Calculated properties

PBEsol+DMFT gives a sheet of trigonal Nb2CSe2 (P-3m1) (2-layer-thick film) an electronic heat capacity coefficient γ of 2.575 mJ/(mol K²).
PBEsol+DMFT gives trigonal SnGa2Ni2 (P-3m1) (ε_biax = -3% in the (0001) plane) an electronic heat capacity coefficient γ of 3.150 mJ/(mol K²).